DFT results

Formula & Space group & Functional & Remark & Result & observed \\
\hline
CaYPd$_4$Ge$_2$ & P$\bar{6}$m2 & r2SCAN meta-GGA & - & unscreened plasma energy of free electrons 5.60 eV; least unscreened plasma energy over polarisations 4.12 eV; lowest plasmon 13.28 eV; plasmonic quality −ε1/ε2 at 633 nm 0.50; sunlight absorbed by an opaque piece 39 %; daylight through a 10 nm film 56 % & - \\
Rb$_2$PuTa$_3$O$_{12}$ & R$\bar{3}$m & r2SCAN shifted to the HSE06 gap & - & theoretical onset above band gap 0.25 eV; onset of direct absorption at 10 per μm 3.14 eV; direct absorption at 589 nm 0.00 per μm; efficiency of an ideal solar cell 0.5 μm thick by direct absorption 7.9 % & - \\
LaYPd4Sn2 & R-3m & r2SCAN meta-GGA & - & wavelength (dip in reflectance) 470 nm; reflectance (dip in reflectance) 32 % & - \\
A15 V$_3$Sn & - & r2SCAN meta-GGA & - & lattice constant a 5.026 Å & a = 4.94 Å (cubic) \\
GdNbO4 & P2/c & HSE06 hybrid DFT & - & largest spin moment on one atom 6.944 μB & - \\
Ca2AlTaO6 & Fm-3m & SG4 & - & volume 11 Å³/atom & - \\
Mg$_3$Ni$_3$MnO$_8$ & R$\bar{3}$m & r2SCAN+U & - & energy above hull 8 meV/atom; density 4.92 g/cm³ & - \\
amorphous Ta76Ni12Si12 & - & r2SCAN meta-GGA & a learned potential made the glass; this method failed its lab check & total thermal conductivity at 300 K 4.90 W/(m K); electronic thermal conductivity at 300 K 4.42 W/(m K); vibrational thermal conductivity at 300 K 0.48 W/(m K) & - \\